{"compound": "FrYSe₂O₈", "space_group": "#147", "method": "r2SCAN meta-GGA", "cell volume V (Z = 1) [Å³]": 237.2, "volume per atom [Å³]": 19.77}
{"compound": "FeHfSi", "space_group": "#62", "method": "DFT (PBEsol)", "unit cell volume [Å³]": 169.3, "number of atoms in the cell": 12}
{"compound": "ZnTl₃", "space_group": "#44", "method": "DFT (PBEsol)", "volume of the conventional unit cell [Å³]": 207.1, "number of atoms in the cell": 8}
{"compound": "Ca2RhSn8", "space_group": "P4/mmm", "method": "r2SCAN meta-GGA", "unit cell volume (11 atoms) [Å³]": 276.3, "volume per atom [Å³]": 25.12}
{"compound": "Ni₈RuFe₃", "space_group": "#12", "method": "DFT (PBEsol)", "cell volume (Z = 2) [Å³]": 261.7, "volume per atom [Å³]": 10.90}
{"compound": "NbTiMg₂O₆", "space_group": "#146", "method": "HSE06 hybrid DFT", "conventional cell volume (hexagonal axes, 30 atoms) [Å³]": 319.8, "volume per atom [Å³]": 10.66}
{"compound": "Al₃Sc₄", "space_group": "#191", "method": "HSE06 hybrid DFT", "conventional cell volume (Z = 1) [Å³]": 143.1, "volume per atom [Å³]": 20.44}
{"compound": "Al₃RhRu₃Ti", "space_group": "#38", "method": "OFR2", "cell volume V [Å³]": 214.8, "number of atoms in the cell": 16}
{"compound": "Zn₄SeS₂Te", "space_group": "#82", "method": "r2SCAN-L", "volume of the unit cell [Å³]": 358.8, "number of atoms in the cell": 16}
{"compound": "Cu₁₅Pt", "space_group": "#187", "method": "r2SCAN meta-GGA", "unit cell volume (Z = 1) [Å³]": 188.3}
{"compound": "Pb₂Pd₂Sr", "space_group": "#129", "method": "SCAN+rVV10", "unit-cell volume [Å³]": 243.9, "number of atoms in the cell": 10}
{"compound": "TaMo3C4", "space_group": "Pm-3m", "method": "DFT (PBEsol)", "unit-cell volume [Å³]": 83.35, "number of formula units Z": 1}